First-principles data

formula	space group	theory	result
RbH$_{2}$I$_{2}$Br	Imm2	r2SCAN+rVV10	cell volume V (12 atoms) 434.2 Å³
LaSbN2I2	Pmm2	PBE+D3(BJ)	cell volume V 159.8 Å³; number of atoms in the cell 6